{"formula": "ZrTe₅", "sg": "Cmcm, orthorhombic", "xc": "vdW-DF3-opt2", "unit cell volume [Å³]": 797.8, "number of formula units Z": 4}
{"formula": "NaBaScBr₆", "sg": "P-31c, trigonal", "xc": "DFT-PBE", "unit cell volume [Å³]": 643.0, "number of atoms in the cell": 18, "volume per atom [Å³]": 35.72}
{"formula": "Ti₉ZnGa₂", "sg": "P4/mmm, tetragonal", "xc": "DFT-r2SCAN", "unit-cell volume (12 atoms) [Å³]": 194.0}
{"formula": "Lu₅Pd₄Si₆", "sg": "Immm, orthorhombic", "xc": "DFT-r2SCAN", "unit cell volume [Å³]": 534.0, "number of atoms in the cell": 30}